| formula | space group | functional | result |
|---|---|---|---|
| tetragonal MoCo₂Cu | I4/mmm | DFT-LDA | DOS near E_F (about ±0.4 eV) 0.796 states/eV per atom |
| antifluorite Na₂Te (110) grown on columbite-type CaNb₂O₆ (010) | - | r2SCAN+rVV10 with HSE06 band edges | valence band offset of Na₂Te with respect to CaNb₂O₆ 2.41 eV; conduction band offset of Na₂Te with respect to CaNb₂O₆ -0.157 eV |
| Si3As4O12 | I-43d | r2SCAN meta-GGA | atomic volume 14.3 A^3/atom |
| cubic Cu₇Al | Fm3̄m | r2SCAN meta-GGA | maximum phonon frequency 319 cm-1; first moment of the normalized phonon density of states 179 cm-1; Debye temperature θ_D from the average phonon frequency 342 K; maximum phonon gap 51 cm-1; zero-point energy correction 33.2 meV per atom; specific heat at constant volume at 298 K 0.395 J/g·K |